Computed values

| formula | symmetry | system | theory | remark | result | expt. |
|---|---|---|---|---|---|---|
| CsTaS<sub>3</sub> (cesium tantalum sulfide) | P6<sub>3</sub>mc, no. 186 | - | r2SCAN+rVV10 | - | electron density-of-states effective mass 1.87 m_0; smallest principal value of the conduction-band effective mass tensor 1.42 m_0; largest principal value of the conduction-band effective mass tensor 1.79 m_0; energy of the next band above the CBM at the same k-point, relative to the CBM 1.45 eV; DOS effective mass m<sub>d</sub>* for holes 1.20 m_0; effective hole mass m<sub>h</sub>* along the direction of smallest mass 1.20 m_0 | - |
| TlInTe (thallium indium telluride) | P-3m1, no. 164 | wavelength: 633, thickness: 10 | r2SCAN+rVV10 | - | smallest eigenvalue of the plasma frequency tensor 3.21 eV; spectral reflectance at 633 nm 55 %; plasmonic quality factor −ε<sub>1</sub>/ε<sub>2</sub> at 633 nm 0.00; lightness index L* 82; CIELAB red–green component -5; b* component in CIE L*a*b* color space -2 | - |
| WO2F2 | Fmm2 | - | r2SCAN | - | atomic volume 13.1 Å³/atom | - |
| γ-AlHO<sub>2</sub> | Cmc2<sub>1</sub>, no. 36 | - | HSE06 | - | calculated E<sub>g</sub> 7.35 eV | - |
| Hf<sub>2</sub>S (hafnium sulfide) | P6<sub>3</sub>/mmc, no. 194 | - | r2SCAN | - | density 11.15 g/cm^3; cohesive energy 6.44 eV/atom; total DOS at the Fermi energy 0.362 per eV per atom | density 11 g/cm³ (x-ray) |
| YScAu<sub>2</sub> intermetallic | Fm-3m, no. 225 | - | r2SCAN+rVV10 | metallic, and in good metals electrons carry most of the heat | Debye sound velocity 1.69 km/s; longitudinal sound velocity along the fastest direction 3.73 km/s; minimum sound velocity over all directions 1.40 km/s; characteristic acoustic impedance of the polycrystalline material 38.0 MRayl; minimum lattice thermal conductivity at room temperature (Cahill model) 0.46 W/m·K | - |
| MoFeNi intermetallic | P3m1, no. 156 | - | PET-OMat-S (machine-learned potential) | - | lowest zone-center optical phonon frequency (negative if imaginary) 76.45 1/cm | - |
| Sr4Au9In13 | P-6m2 | - | r2SCAN | - | density 9.55 g/cm^3; decomposition energy (negative if stable) -5 meV per atom; cohesive energy 3.22 eV/atom; total DOS at the Fermi energy 0.41 per eV per atom | - |
| full-Heusler Co<sub>2</sub>HfSi | - | - | r2SCAN | - | formation energy per atom -0.57 eV/atom | - |
| WMoSe<sub>4</sub> (tungsten molybdenum selenide) | P-6m2, no. 187 | neutral antisite W on the Se sublattice (W<sub>Se</sub>) (next to 3 Mo), 24-atom cell, chemical potentials of the pure elements | PET-OMat-S (machine-learned potential) | doubtful: it includes the strain energy of another functional's geometry | E<sub>f</sub> 5.40 eV | - |
| BN | P-6m2 | +3% biaxial strain in the (0001) plane | rev-vdW-DF2 | - | lattice parameter along the a axis 2.587 angstrom; lattice parameter c 6.494 angstrom; density 2.189 g/cm^3; mean NN distance 1.494 angstrom; minimum first-shell distance around B 1.494 angstrom; maximum distance from B to its first-shell neighbors 1.494 angstrom | unstrained BN (amorphous): density 2.28 g/cm³; unstrained BN (α, hexagonal, P-6m2): a = 2.504, c = 6.661 Å |
| Cs2NiI4 | I4/mmm | - | r2SCAN+rVV10 fit to orders | - | magnon bandwidth W from a fit to the energies of magnetic configurations 205 meV; Weiss constant from a fit to ordered spin states -918 K; spin-wave speed c from a spin model fitted to the energies of magnetic orderings 123.1 km/s | - |
| Y2PdAl | Fm-3m | - | PBEsol | - | atomic volume 22.1 Å³/atom | - |
| PtThO<sub>4</sub> (platinum thorium oxide) | P2<sub>1</sub>2<sub>1</sub>2, no. 18 | - | r2SCAN+rVV10 | - | density 10.03 g/cm^3; cohesive energy 6.15 eV/atom | - |
| SrCuN | P42/mmc | - | r2SCAN+rVV10 | - | net spin moment 0.00 μB/atom | - |
| Na<sub>4</sub>SrAs<sub>2</sub> (sodium strontium arsenide) | R-3m, no. 166 | start: r²SCAN | derived from G₀W₀@r2SCAN | - | calculated absolute difference between the G0W0 band gap and 1.7 eV 0.13 eV | - |
| fluorite-type F<sub>2</sub>Mn | - | start: HSE06 | G₀W₀@HSE06 | - | QP energy gap E<sub>g</sub> from HSE06-based G0W0 7.51 eV; minimum spin-conserving direct band gap (HSE06+G0W0) 7.53 eV; energy separation between spin-up and spin-down conduction band minima from one-shot GW on HSE06 0.00 eV; splitting between majority- and minority-spin valence band edges in HSE06-based G0W0 0.00 eV | F2Mn (rutile, P42/mnm): band gap 9.0 eV |
| NbRuNiAl intermetallic | P4mm, no. 99 | - | PBE | - | DOS near E<sub>F</sub> (about ±0.2 eV) 0.858 states/eV per atom; average v<sub>F</sub> 3.434 10⁵ m/s | - |
| Ge2SiC | P-4m2 | -2% uniaxial strain along [001] | PBEsol | - | polycrystalline transverse sound velocity 3.966 km/s; elastic-constant Debye temperature T<sub>D</sub> 517.9 K | - |
| WNbCSi | P3m1 | - | PET-MAD-S 1.6 (machine-learned potential) | - | single-crystal elastic constant C44 183.1 GPa; polycrystalline Poisson's ratio ν (Hill average) 0.257; polycrystalline longitudinal sound velocity 6.535 km/s; polycrystalline transverse sound velocity 3.739 km/s; elastic-constant Debye temperature T<sub>D</sub> 524.1 K | - |
| La<sub>2</sub>ReO<sub>5</sub> (lanthanum rhenium oxide) | I4/m, no. 87 | - | HSE06 | - | calculated direct band gap 2.15 eV | - |
| YCu2BS4 | I-42m | - | PBE | - | density 4.44 g/cm^3; decomposition energy (negative if stable) 50 meV per atom; cohesive energy 4.54 eV/atom | - |
| Sr<sub>7</sub>Ag<sub>2</sub>Al<sub>12</sub>O<sub>24</sub> (strontium silver aluminum oxide) | R3m, no. 160 | - | r2SCAN | - | atomic volume 18.9 Å³/atom | - |
| HgF2 | P-3m1 | - | HSE06 | - | calculated direct band gap 2.89 eV | - |